Computed values

Cu1 Ga1 Mg2 S4 in I-42m, No. 121
functional: HSE
calculated minimum direct band gap: 2.98 eV
mass per unit volume: 3.09 g/cm^3
decomposition energy (negative if stable): 25 meV atom⁻¹

CuGa6 in Cmcm
functional: r²SCAN
volume-specific absorption cross-section σ_abs/V of a small sphere in H₂O (400–700 nm): 5.3 μm²/μm³
volume-specific absorption cross-section σ_abs/V of a small sphere in H₂O (700–1350 nm): 1.4 μm²/μm³

InP (indium(III) phosphide), diffusion of interstitial Hf, charge state +4
functional: HSE
3D migration energy barrier E_m: 2.55 eV

Cu1 S2 Sc6 Se3 in C2/m, No. 12
functional: r²SCAN
elastic stiffness C44: 67.3 GPa
elastic stiffness C55: 64.8 GPa
elastic stiffness C66: 55.3 GPa
elastic stiffness C15: -16.9 GPa
elastic stiffness C25: 18.2 GPa
elastic stiffness C35: -1.5 GPa

tetradymite (Bi2Te2S) in R-3m, No. 166, n-type conduction
functional: r²SCAN + SOC
remark: The undoped crystal's own electrons and holes change the coefficient by 10 μV/K or more up to 10¹⁸ per cm³ at 300 K, up to 10¹⁹ at 600 K and up to 10¹⁹ at 900 K, and the second set's often at heavier doping and lower temperature too. Those values hang on the gap, and on giving electrons and holes the same relaxation time. r2SCAN usually makes a gap too narrow. HSE06 gives these bands a gap of 0.18 eV
Seebeck coefficient α for a doping density of 1e+19/cm³ at 600 K: -176 uV/K
Seebeck coefficient α for a doping density of 1e+20/cm³ at 600 K: -83 uV/K

Mn1 O6 Pt1 Sb1 in Pc, No. 7
functional: r²SCAN+U
elastic stiffness C44: 103 GPa
elastic stiffness C55: 103 GPa
elastic stiffness C66: 147 GPa
elastic stiffness C15: 3.4 GPa
elastic stiffness C25: 2.4 GPa
elastic stiffness C35: -3.8 GPa

Ni3 Pt1 Sr2 in R-3m, No. 166
functional: PBEsol+DMFT
max. long-lived d moment (PM state): 0.139 Bohr magnetons
maximum equal-time d-shell moment: 0.950 Bohr magnetons
mass enhancement m*/m: 1.552

KNaYScTe4 in P2/m
functional: PBEsol+D3(BJ)-ATM
remark: doubtful
static dielectric constant ε_0: 17.2